DFT results

According to DFT (PBEsol), SnCs₂Cl₅Br [I4mm] has a unit-cell volume (18 atoms) of 570.1 Å³.
According to HSE06 hybrid DFT, bismuth indate (BiInO₃) [Cm] has a unit-cell volume of 164.1 Å³ and a number of atoms in the cell of 10.
According to PET-MAD-S 1.6 (machine-learned potential), Ti2Ga3N5 [Imm2] has a unit-cell volume (Z = 2) of 234.8 Å³ and a volume per atom of 11.74 Å³.
According to HSE06 hybrid DFT, intermetallic Hf₃Sc₃Au₈ [Amm2] has a unit-cell volume (28 atoms) of 534.5 Å³.
According to r2SCAN meta-GGA, Mg₂RuSi₂ (magnesium ruthenium silicide) [Immm] has a unit-cell volume (10 atoms) of 163.3 Å³.
According to DFT (PBE), titanium dioxide (TiO₂) [P6₂22] has a unit-cell volume (Z = 3) of 180.3 Å³.
At the MACE-MPA-0+D3(BJ) (machine-learned potential) level, cadmium antimonide (CdSb) [Pbca] shows a unit-cell volume of 460.5 Å³ and a number of formula units Z of 8.
At the r2SCAN meta-GGA level, Mg4HfSnO8 [C2/m] shows a unit-cell volume (Z = 2) of 325.7 Å³ and a volume per atom of 11.63 Å³.
At the HSE06 hybrid DFT level, AgSr₂LiSe₂F₂ [P-4m2] shows a unit-cell volume of 158.5 Å³ and a number of atoms in the cell of 8.
At the r2SCAN meta-GGA level, aluminum monotelluride (AlTe) [Fm-3m] shows a unit-cell volume of 199.0 Å³ and a number of formula units Z of 4.
According to HSE06 hybrid DFT, Al₂SrBaGe₂N₆ [Pmc2₁] has a unit-cell volume of 321.4 Å³, a number of formula units Z of 2 and a volume per atom of 13.39 Å³.
At the HSE06 hybrid DFT level, wurtzite zinc sulfide [P6₃mc] shows a unit-cell volume of 79.92 Å³ and a number of formula units Z of 2.
According to DFT (PBEsol), Li₄Ba₃SrP₄ (lithium barium strontium phosphide) [C2/m] has a unit-cell volume of 573.7 Å³ and a number of atoms in the cell of 24.
According to rev-vdW-DF2, hexagonal Ge2Sb2Te5 [P-3m1] has a unit-cell volume of 271.2 Å³, a number of formula units Z of 1 and a volume per atom of 30.14 Å³.
According to BEEF-vdW, cubic silicon pyrophosphate [Pa-3] has a unit-cell volume of 460.0 Å³, a number of atoms in the cell of 40 and a volume per atom of 11.50 Å³.
According to r²SCAN+D3(BJ), CsNaF₂ (cesium sodium fluoride) [R-3m] has a unit-cell volume (hexagonal axes) of 222.7 Å³ and a number of atoms in the cell of 12.
At the r2SCAN meta-GGA level, ScTiO₃ (scandium titanium oxide) [R-3] shows a unit-cell volume (hexagonal axes, Z = 6) of 332.7 Å³ and a volume per atom of 11.09 Å³.
At the PET-MAD-S 1.6 (machine-learned potential) level, Ti₂IrPtSi₄ (titanium iridium platinum silicide) [Pm] shows a unit-cell volume (Z = 1) of 116.4 Å³ and a volume per atom of 14.55 Å³.
According to SOGGA, MgHg₂Se₃ (magnesium mercury selenide) [Cm] has a unit-cell volume of 332.3 Å³, a number of formula units Z of 2 and a volume per atom of 27.69 Å³.
At the DFT-LDA level, cobalt monophosphide (CoP) [P-6m2] shows a unit-cell volume (2 atoms) of 22.81 Å³ and a volume per atom of 11.41 Å³.
According to r²SCAN+rVV10, SrAsBr [P2₁/m] has a unit-cell volume (Z = 2) of 161.0 Å³ and a volume per atom of 26.84 Å³.
At the r²SCAN+rVV10 level, SrSb₂S₄ [P2₁/c] shows a unit-cell volume (Z = 8) of 1409 Å³.
At the r2SCAN meta-GGA level, A15 AuZr₃ shows a unit-cell volume of 167.1 Å³ and a number of atoms in the cell of 8.
According to HSE06 hybrid DFT, ScInSe₂ (scandium indium selenide) [R-3m] has a unit-cell volume (hexagonal axes) of 307.6 Å³ and a number of formula units Z of 3.